With r2SCAN+U, we obtain for ZnFeSi<sub>2</sub>O<sub>6</sub> [C2/c] a rms displacement along one axis at 298 K (Zn) of 0.087 Å, a rms displacement along one axis at 298 K (Fe) of 0.080 Å, a rms displacement along one axis at 298 K (Si) of 0.067 Å and a rms displacement along one axis at 298 K (O) of 0.087 Å.
Calculations on Sr<sub>6</sub>YAl(BO<sub>3</sub>)<sub>6</sub> [R-3] with r2SCAN yield a rms displacement along one axis at 298 K (Sr) of 0.083 Å, a rms displacement along one axis at 298 K (Y) of 0.072 Å, a rms displacement along one axis at 298 K (Al) of 0.068 Å, a rms displacement along one axis at 298 K (B) of 0.075 Å and a rms displacement along one axis at 298 K (O) of 0.088 Å.
Calculations on BaMgSn [Pnma] with r2SCAN yield a rms displacement along one axis at 298 K (Ba) of 0.117 Å, a rms displacement along one axis at 298 K (Mg) of 0.123 Å and a rms displacement along one axis at 298 K (Sn) of 0.104 Å.
With r2SCAN+rVV10, we obtain for Er(OH)<sub>2</sub>Cl [P2<sub>1</sub>/m] a rms displacement along one axis at 298 K (Er) of 0.078 Å, a rms displacement along one axis at 298 K (O) of 0.087 Å, a rms displacement along one axis at 298 K (H) of 0.159 Å and a rms displacement along one axis at 298 K (Cl) of 0.104 Å.
Calculations on Sr<sub>2</sub>HfMoO<sub>6</sub> [P2<sub>1</sub>/c] with r2SCAN+U yield a rms displacement along one axis at 298 K (Sr) of 0.085 Å, a rms displacement along one axis at 298 K (Hf) of 0.055 Å, a rms displacement along one axis at 298 K (Mo) of 0.052 Å and a rms displacement along one axis at 298 K (O) of 0.087 Å.
Calculations on Mn<sub>3</sub>GaVSe<sub>8</sub> [R3m] with r2SCAN yield a rms displacement along one axis at 298 K (Mn) of 0.108 Å, a rms displacement along one axis at 298 K (Ga) of 0.106 Å, a rms displacement along one axis at 298 K (V) of 0.132 Å and a rms displacement along one axis at 298 K (Se) of 0.112 Å.
With r2SCAN, we obtain for CaPdSeO<sub>6</sub> [P312] a rms displacement along one axis at 298 K (Ca) of 0.080 Å, a rms displacement along one axis at 298 K (Pd) of 0.059 Å, a rms displacement along one axis at 298 K (Se) of 0.060 Å and a rms displacement along one axis at 298 K (O) of 0.081 Å.
Calculations on Ca<sub>4</sub>SbAsO [I4mm] with r2SCAN yield a rms displacement along one axis at 298 K (Ca) of 0.103 Å, a rms displacement along one axis at 298 K (Sb) of 0.088 Å, a rms displacement along one axis at 298 K (As) of 0.093 Å and a rms displacement along one axis at 298 K (O) of 0.093 Å.